Q: What does r2SCAN give for V4W (space group R-3m)?
A: The orbital-resolved DOS at E_F for V 3d (eV⁻¹ per V atom) is 1.21 and the orbital-resolved DOS at E_F for W 5d (eV⁻¹ per W atom) is 0.48.

Task: estimate the r²SCAN+U+rVV10 result for Rb3Tl3MnCl8 (space group R-3m).
Answer: net magnetic moment μ 0.33 μB per atom

Q: What does r2SCAN give for Pr2Mo2C3 (space group P21/c)?
A: The ε′(633 nm) is 3.8 and the absorptive part ε_2 of the complex permittivity for 633 nm light is 17.

Task: estimate the r²SCAN+U result for Tl2NiFeF6 (space group I4/mmm).
Answer: Ni local moment -1.75 Bohr magnetons and Fe local moment 3.45 Bohr magnetons

Q: What does r2SCAN give for Ag5SeF4 (space group I4/m)?
A: The orbital-resolved DOS at E_F for Ag 4d (eV⁻¹ per Ag atom) is 0.44, the orbital-resolved DOS at E_F for Se 4p (eV⁻¹ per Se atom) is 1.49 and the orbital-resolved DOS at E_F for F 2p (eV⁻¹ per F atom) is 0.17.

Task: estimate the r²SCAN+rVV10 result for LiSnI3 (space group Cmc21) (remark: elastically unstable).
Answer: 44 component of the elastic stiffness tensor in Voigt notation -0.7 GPa, 55 component of the elastic stiffness tensor in Voigt notation 5.2 GPa and 66 component of the elastic stiffness tensor in Voigt notation 2.3 GPa

Q: What does PBEsol give for V5In (space group Cmmm)?
A: The electron-phonon resistivity at 300 K is 46.5 μΩ·cm.

Task: estimate the r2SCAN result for Sr2RhPdSn4 (space group Amm2).
Answer: worst-axis resistivity scaling figure of merit ρ_0 × λ 23.5 ×10⁻¹⁶ Ω m²

Q: What does r2SCAN give for Sr2ZnIn3 (space group Pmm2)?
A: The ΔE_f is -0.50 eV per atom.

Task: estimate the r2SCAN result for CeThTiN4 (space group Cmcm).
Answer: mean atoms-in-molecules (AIM) basin volume for Ce 16.8 Å³, mean atoms-in-molecules (AIM) basin volume for Th 18.2 Å³, mean atoms-in-molecules (AIM) basin volume for Ti 6.9 Å³ and mean atoms-in-molecules (AIM) basin volume for N 13.2 Å³

Task: estimate the PET-MAD-S 1.6+D3(BJ) (machine-learned potential) result for InGaSTe (space group P-3m1) ((0001)-plane biaxial strain: -1%).
Answer: ΔE vs. the undeformed cell 1.394 meV per atom and average in-plane stress (σ_xx + σ_yy)/2 (tensile > 0) -0.811 GPa

Q: What does r²SCAN+U+rVV10 give for K3PbMn2Cl9 (space group P-3m1)?
A: The m_e* in the ab plane is 1.7 m₀ and the m_e* along c is 1.4 m₀.

Task: estimate the r²SCAN with spin–orbit coupling result for ScCo2Ni4 (space group I4/mmm).
Answer: Co orbital moment for magnetization along the c axis 0.073 Bohr magnetons, Ni orbital moment for magnetization along the c axis 0.038 Bohr magnetons, Co orbital magnetic moment (spin quantization axis along a) 0.063 Bohr magnetons and Ni orbital magnetic moment (spin quantization axis along a) 0.038 Bohr magnetons

Task: estimate the r2SCAN result for GdRu2Si2 (space group I4/mmm).
Answer: volume 16.7 Å3/atom

Task: estimate the r²SCAN+rVV10 result for BiPd2Te3 (space group P-3m1) (remark: metallic, and in good metals electrons carry most of the heat).
Answer: K/μ 2.64, longitudinal sound velocity v_L 3.24 km s⁻¹, v_t 1.63 km s⁻¹, mean acoustic wave velocity 1.82 km s⁻¹, Θ_D 185 K and minimum lattice thermal conductivity 0.42 W/(m·K)

Task: estimate the r²SCAN+rVV10 result for Cu6TaNbTe8 (space group P-4m2).
Answer: dE_g/dP -32.8 meV/GPa, computed band gap volume deformation potential 1.25 eV and K 38.3 GPa

Q: What does r²SCAN with HSE06 band edges give for a substitutional Be impurity at the B site (Be_B) in Ga7BN8 (space group Cm) (under the most favorable growth conditions for the defect)?
A: The E_form at the VBM (q = 0) is 0.48 eV and the E_form at the VBM (q = -1) is 0.63 eV.

Q: What does r²SCAN+rVV10 give for Mn2TeSe3 (space group Pm) (remark: metallic, and in good metals electrons carry most of the heat)?
A: The K/μ is 2.17, the longitudinal sound velocity v_L is 3.21 km s⁻¹, the v_t is 1.72 km s⁻¹, the mean acoustic wave velocity is 1.92 km s⁻¹, the Θ_D is 203 K and the minimum lattice thermal conductivity is 0.47 W/(m·K).

Task: estimate the PBEsol result for AlB2-type MnB2 (space group P6/mmm) (remark: not the ground state).
Answer: N(E) within ~0.4 eV of E_F 0.362 states/eV per atom, spin polarization near E_F -2.97 % and maximum spin magnetic moment on a single atom 1.707 Bohr magnetons
In experiments on it, the ordered moment is 2.6 μB (for Mn, 77 K).

Q: What does r2SCAN give for LiEu4(CN2)3I3 (space group P63/mmc)?
A: The hole mass parallel to the c-axis is 25 m₀.

Q: What does r2SCAN give for the (21-30) facet of HfTi2 (space group P6/mmm)?
A: The E_vac − E_F is 3.98 eV.

Task: estimate the r2SCAN result for CoPt2Al4 (space group R-3m).
Answer: softest optical mode frequency at q = 0 (negative if unstable) 85.38 cm-1

Q: What does r²SCAN's bands fitted to HSE06's (with spin-orbit coupling) give for CsGaP2 (space group P21) (temperature: 900, bands: hse06, carriers: electrons, doping: 19)?
A: The E_CBM − E_VBM of the bands used (HSE06+SOC) is 2.43 eV.

Task: estimate the SOGGA result for SrLaIr (space group P3m1) (remark: doubtful).
Answer: average band velocity magnitude at E_F 3.338 10⁵ m/s and intraband plasma frequency ω_p (E ∥ c) 2.357 eV

Q: What does r2SCAN give for Ni4Cu (space group I4/m)?
A: The orbital-resolved DOS at E_F for Ni 3d (eV⁻¹ per Ni atom) is 1.00 and the orbital-resolved DOS at E_F for Cu 3d (eV⁻¹ per Cu atom) is 0.25.

Task: estimate the HSE06 result for Mg2Cd3ZnTe6 (space group P-4m2).
Answer: computed min. direct gap 2.107 eV

Task: estimate the HSE06 result for a Zn vacancy in a-InGaZnO4 (remark: this method missed its lab check; a learned potential made the glass).
Answer: site-to-site standard deviation of the vertical transition level (-2 → -1) relative to the valence band maximum 0.13 eV

Q: What does r²SCAN shifted to the HSE06 gap give for RaGd2PdO5 (space group P4/mbm)?
A: The n(E ⊥ c) at 589 nm is 2.22 and the refractive index along the c axis at 589 nm is 2.31.

Task: estimate the r2SCAN result for CaPdIn6 (space group P4/mmm).
Answer: bulk elastic modulus 55 GPa

Q: What does r2SCAN give for interstitial C in Hf2TiN (space group Immm)?
A: The binding energy E_b of one inserted C atom is 1.90 eV, the effective volume of one added carbon atom is 3.8 Å³ and the change in total magnetic moment of the cell on adding one C atom is 0.00 Bohr magnetons.

Task: estimate the r2SCAN result for Sc3FeZn2 (space group P4/mmm).
Answer: DOS at E_F 0.89 per eV per atom

Task: estimate the r2SCAN result for In2Ga4PAs5 (space group Pmm2) (uniaxial strain ∥ [001]: -3.6%).
Answer: softest optical mode frequency at q = 0 (negative if unstable) 52.66 cm-1